DFT results

## (0001)-oriented Bi4Mg5Ba surface [P-3m1, No. 164], a half-occupied layer of Mg termination above Bi
r²SCAN+rVV10 results
surface energy σ: 0.4 J m⁻²

## (110)-oriented Sb3O4F surface [P2/c, No. 13]
DFT (r2SCAN) results
surface energy σ: 0.2 J m⁻²

## (10-10)-oriented MnZn3S4 surface [P3m1, No. 156]
r²SCAN+rVV10 results
surface energy σ: 0.7 J m⁻²

## (11-20)-oriented Al4YNd3O12 surface [R-3c, No. 167]
DFT (r2SCAN) results
surface energy σ: 1.6 J m⁻²

## OsSb2O6 [P-1], (210) surface
DFT (r2SCAN) results
surface energy σ: 0.8 J m⁻²

## SrLa2Te4 [I-42d], (211) surface
DFT (r2SCAN) results
surface energy σ: 0.5 J m⁻²

## (100)-oriented MgC2 surface [P4_2/mnm, No. 136], film thickness 15.7 Å
rev-vdW-DF2 results
remark: doubtful: it includes the strain energy of another functional's geometry
surface energy σ: 1.3 J m⁻²

## (111)-oriented Ti2CaO5 surface [Pmmn, No. 59]
DFT (PBEsol) results
surface energy σ: 0.9 J m⁻²

## (001)-oriented NbLuO4 surface [P2/c, No. 13], O termination above O and LuNb
DFT (r2SCAN) results
surface energy σ: 1.2 J m⁻²

## Au4Ga [Cmmm], (001) surface, ending in half a plane of Au over Au2Ga
DFT (r2SCAN) results
surface energy σ: 0.8 J m⁻²

## (100)-oriented ordered Cd0.75Zn0.25S surface [P-43m, No. 215]
DFT (r2SCAN) results
surface energy σ: 0.7 J m⁻²

## Zr2CoH5 [P4/ncc], (211) surface, ending in H over H and H
DFT (r2SCAN) results
surface energy σ: 1.5 J m⁻²